Simulation summary

crystal	space group	system	expt.	theory	remark	result
MnSbO4	I4_1md	-	-	r2SCAN+U	-	average partial charge on manganese by Bader partitioning 1.90 e; average partial charge on antimony by Bader partitioning 3.11 e; average partial charge on oxygen by Bader partitioning -1.25 e
Rb2Cd2InCl7	I4/mmm	-	-	r2SCAN + spin-orbit coupling	-	bandgap (r2SCAN, SOC included) 3.00 eV
Nb3SeBr6Cl	P3m1	-	-	r2SCAN+rVV10	-	electron effective mass in the ab plane 7.5 m_0; electron effective mass along [001] 1.4 m_0
Na2Mg2F7	Fd-3m	-	-	r²SCAN	-	L* (CIELAB colour) 2; CIELAB red-green coordinate a* 3; b* (CIELAB color) -7; C* value in CIELAB color space 7
C8H5F3OS	P2_1/c	-	-	r2SCAN+rVV10	-	convex hull distance ΔE_hull 290 meV per atom; cohesive energy (E_coh) 5.02 eV atom⁻¹; calculated density 1.70 g cm⁻³
Co7Ir3	Amm2	-	-	r²SCAN	-	mean atomic volume 12.1 Å3/atom
glassy Sn24.2W4.8In3.2O67.7	-	-	-	r2SCAN+rVV10	a learned potential made the glass	mass density (ρ) 6.74 g cm⁻³
Mn2Pd6Ag (100)	C2/m	8.2 Å thick film	-	PBEsol+DMFT	not the ground state	long-time d-shell moment in the paramagnet (maximum over sites) 4.272 μ_B; largest instantaneous d-shell moment m_inst 4.327 μ_B
Sr4Fe6O13	Iba2	-	-	HSE06	-	calculated energy gap 2.36 eV
KNiAsF6	P3	-	-	HSE06	-	magnitude of the largest Ni magnetic moment within atomic spheres 1.73 μ_B
orthorhombic silicon disulfide	-	[100] axis strained uniaxially by +3%	-	rVV10	doubtful: it relaxed to a cell whose proportions differ from the given one's by over 8%	lowest Γ-point phonon frequency excluding acoustic modes (imaginary reported as negative) 75.45 cm-1
ordered MgS0.5Te0.5	P3m1	(0001) biaxial strain, ε = +1.5%	-	PBEsol	without LO-TO splitting	highest Γ-point phonon frequency 339 cm-1
2H delafossite cuprous chromite (10-10)	-	top layer CuO2, then 2 Cr	-	r2SCAN+U	-	γ_surf 1.24 J/m2
sodium hexafluoroantimonate (100)	Fm-3m	-	-	r²SCAN	-	E_vac − E_VBM 10.42 eV
Pd3Cu2Au2	C2/m	-	-	r²SCAN	-	plasma energy ħω_p 5.29 eV; Fermi velocity v_F (rms) 6.89 ×10⁵ m/s; resistivity–mean free path product (ρλ) 13.2 ×10⁻¹⁶ Ω m²; ħω_p,min 4.96 eV; highest plasma frequency ω_p in any direction 5.83 eV; best-axis ρλ 12.0 ×10⁻¹⁶ Ω m²
YBiCoS5	P1	-	-	r2SCAN+rVV10	the magnetic order is undecided	largest atomic magnetic moment 1.04 μ_B; magnetization 0.07 T; magnitude of the spin polarisation P at the Fermi energy 97 %; ferromagnetic stabilization energy relative to the lowest competing magnetic order 0.0 meV per magnetic atom
Na2LiRhO4	P2/m	-	-	r²SCAN	-	b-axis hole mass m_h,b 1.1 m_0; hole effective mass at 2° from [101] 4.2 m_0; hole effective mass at 6° from [10−1] 10 m_0
ZnAlB4	Immm	-	-	SevenNet-l3i5 (machine-learned potential)	-	lowest Γ-point phonon frequency excluding acoustic modes (imaginary reported as negative) -152.9 cm-1
Mg2BeB2C	P-6m2	-	-	r²SCAN	-	B_0 144 GPa
CsKRhCl6	P312	-	-	r2SCAN+rVV10	-	valence-band hole effective mass within the ab plane 30 m_0; hole effective mass along the c axis 20 m_0
Sc2ZrS	R3m	-	-	r²SCAN	-	S NQCC (absolute value) 2.80 MHz; max. NQR freq. (S) 1.40 MHz
YPSe2S2	P-1	-	-	r2SCAN+rVV10 shifted to the HSE06 gap	-	calculated onset energy in excess of the band gap E_g 0.37 eV; optical absorption edge at 10 μm⁻¹ (direct transitions only) 3.66 eV; direct optical absorption coefficient α at λ = 589 nm 0.00 per μm; ideal PCE at 0.5 μm absorber thickness (direct transitions only) 5.0 %
FeZrTe	F-43m	calculated at 600 K	-	r²SCAN	-	lattice thermal conductivity κ_L 11 W/(m K); isotopically pure lattice thermal conductivity 11 W/(m K); lattice thermal conductivity of a polycrystal with 100 nm grains 8.7 W/(m K); lattice heat diffusivity 5.0 mm²/s; C_V/V 2.20 MJ/(m³ K); heat-capacity-weighted anharmonic linewidth (% of frequency) 1.3
Pt3Cu2	P3m1	-	-	r²SCAN	-	calculated density 16.91 g cm⁻³; cohesive energy (E_coh) 5.10 eV atom⁻¹; electronic DOS g(E_F) 0.776 per eV per atom
MgHf3Pt2	P4/mmm	-	-	optB88-vdW	-	lowest Γ-point phonon frequency excluding acoustic modes (imaginary reported as negative) 57.92 cm-1
monoclinic ZrO2 (110) on LiNbO3 (11-20)	-	-	-	r2SCAN+rVV10	-	work of separation 2.11 J/m2; closest atomic contact across the interface 1.93 Å; interfacial dipole -0.913 eV
La2Mg4RuCu	Amm2	-	-	r²SCAN	-	spectral extent of optical hyperbolicity 0.00 eV; average interband contribution to Im(ε) in the 800–2500 nm range 38
α-ZrI2	P21/m	sheet, 4 layers	-	PET-MAD-S 1.6+D3(BJ) (machine-learned potential)	-	cleaving energy 0.29 J/m2
NiS2	P21/c	-	NiS2 (Pa-3): formation enthalpy = -34 kcal/mol (298 K)	r2SCAN+rVV10	-	ΔE_f -0.35 eV atom⁻¹
RhCu3Ag	Cm	-	-	r²SCAN	-	ΔE_f 0.12 eV atom⁻¹
Sr2AuAl3	Fmmm	-	-	r²SCAN	-	reflectance dip wavelength 470 nm; reflectivity at the dip 25 %
FeSnWO6	C2/c	-	-	r2SCAN+U and HSE06	-	highest longitudinal-optic (LO) polar mode frequency 833 cm-1